CeAgSn in P63mc, 119Sn Mössbauer spectrum by r2SCAN meta-GGA → Sn isomer shift δ (vs. CaSnO₃ or SnO₂) 1.82 mm/s, ΔEQ(Sn) -0.38 mm/s, main component Vzz of the EFG tensor at Sn 4.57 ×10²¹ V/m², ηQ(Sn) 0.02
Na6SnCl8 in Fm-3m, 119Sn Mössbauer spectrum by r2SCAN+rVV10 → Sn isomer shift δ (vs. CaSnO₃ or SnO₂) 4.40 mm/s, ΔEQ(Sn) 0.00 mm/s
monoclinic CsRbSnS₃ in C2/m, no. 12, 119Sn Mössbauer parameters by r2SCAN+rVV10 → Sn isomer shift δ (vs. CaSnO₃ or SnO₂) 1.29 mm/s, ΔEQ(Sn) 1.37 mm/s, main component Vzz of the EFG tensor at Sn -14.6 ×10²¹ V/m², ηQ(Sn) 0.90
orthorhombic PdSn₄ in Ccce, no. 68, 119Sn Mössbauer parameters by r2SCAN meta-GGA → Sn isomer shift δ (vs. CaSnO₃ or SnO₂) 2.49 mm/s, ΔEQ(Sn) 0.35 mm/s, main component Vzz of the EFG tensor at Sn -4.09 ×10²¹ V/m², ηQ(Sn) 0.39
orthorhombic Y₂Zn₂Sn in Cmmm, no. 65, 119Sn Mössbauer parameters by r2SCAN meta-GGA → Sn isomer shift δ (vs. CaSnO₃ or SnO₂) 1.81 mm/s, ΔEQ(Sn) 1.26 mm/s, main component Vzz of the EFG tensor at Sn -14.2 ×10²¹ V/m², ηQ(Sn) 0.69
orthorhombic NiSn₄ in Ccce, no. 68, 119Sn Mössbauer parameters by r2SCAN meta-GGA → Sn isomer shift δ (vs. CaSnO₃ or SnO₂) 2.43 mm/s, ΔEQ(Sn) -0.73 mm/s, main component Vzz of the EFG tensor at Sn 7.97 ×10²¹ V/m², ηQ(Sn) 0.84
orthorhombic La₄Ni₃Sn in Pmm2, no. 25, 119Sn Mössbauer parameters by r2SCAN meta-GGA → Sn isomer shift δ (vs. CaSnO₃ or SnO₂) 1.84 mm/s, ΔEQ(Sn) -0.34 mm/s, main component Vzz of the EFG tensor at Sn 3.69 ×10²¹ V/m², ηQ(Sn) 0.85
Bi2SnO5 in Pnma, 119Sn Mössbauer spectrum by r2SCAN meta-GGA → Sn isomer shift δ (vs. CaSnO₃ or SnO₂) 0.13 mm/s, ΔEQ(Sn) -0.58 mm/s, main component Vzz of the EFG tensor at Sn 6.82 ×10²¹ V/m², ηQ(Sn) 0.42